Calculated properties

orthorhombic AgTaO3 by hybrid DFT (HSE06) -> calculated least direct gap 3.27 eV, calculated band gap with spin-orbit coupling 3.20 eV, calculated least direct gap with spin-orbit coupling 3.20 eV
monoclinic F2 H4 N2 Sn1 (C2/m, No. 12) by hybrid DFT (HSE06) -> calculated least direct gap 4.81 eV, calculated band gap with spin-orbit coupling 4.73 eV, calculated least direct gap with spin-orbit coupling 4.81 eV
In2Te5(I) by hybrid DFT (HSE06) -> calculated least direct gap 1.64 eV
tetragonal Mg1 P2 (P4_32_12, No. 96) by hybrid DFT (HSE06) -> calculated least direct gap 2.23 eV, calculated band gap with spin-orbit coupling 2.14 eV
KH3PO3F (P21/c) by hybrid DFT (HSE06) -> calculated least direct gap 8.49 eV, calculated band gap with spin-orbit coupling 8.49 eV
triclinic C10H12O4 (P-1, No. 2) by hybrid DFT (HSE06) -> calculated least direct gap 2.50 eV, calculated band gap with spin-orbit coupling 2.50 eV
monoclinic Cs2 Pu1 Se4 Y1 (P2/m, No. 10) by hybrid DFT (HSE06) -> calculated least direct gap 1.86 eV
hexagonal F1 La1 Te1 (P6_3/mmc, No. 194) by hybrid DFT (HSE06) -> calculated least direct gap 1.65 eV, calculated band gap with spin-orbit coupling 1.35 eV, calculated least direct gap with spin-orbit coupling 1.35 eV